formula & symmetry & functional & result \\
\hline
In1 Li2 Pt1 & F-43m & vdW-DF-cx & volume of the conventional unit cell 258.0 Å³; number of atoms in the cell 16 \\
C7H20Cl3CoN4O5 & Pc & r2SCAN+rVV10 & volume of the conventional unit cell 696.8 Å³; number of atoms in the cell 80 \\
Co1 Cu1 S2 & R-3m & DFT-PBEsol & volume of the conventional unit cell (hexagonal axes, 12 atoms) 186.4 Å³ \\
YGa2AlN4 & P-42m & WC & volume of the conventional unit cell 102.7 Å³; number of formula units Z 1 \\
La6PtMg2 & P-62m & PET-OMat-S (machine-learned potential) & volume of the conventional unit cell 291.9 Å³; number of atoms in the cell 9 \\
Re1 Se2 Te2 Ti1 & C2/m & rev-vdW-DF2 & volume of the conventional unit cell (Z = 4) 556.7 Å³ \\
Sb2 Te3 & Pnma & PET-OMat-S+D3(BJ) (machine-learned potential) & volume of the conventional unit cell 636.1 Å³; number of formula units Z 4 \\
B1 Ga1 In2 N4 & P3m1 & DFT-PBEsol & volume of the conventional unit cell (Z = 2) 192.2 Å³ \\
Y3AlO & Cmcm & DFT (r2SCAN) & volume of the conventional unit cell 432.8 Å³; number of formula units Z 4 \\
Au1 Pd2 Sn1 & Fm-3m & SCAN & volume of the conventional unit cell (16 atoms) 264.7 Å³ \\
Pb3 S1 Te3 Zn1 & Amm2 & DFT-PBEsol & volume of the conventional unit cell (16 atoms) 494.2 Å³ \\
O6 Pa2 Pu1 & P-3m1 & DFT (r2SCAN) & volume of the conventional unit cell (Z = 1) 122.5 Å³; volume per atom 13.61 Å³ \\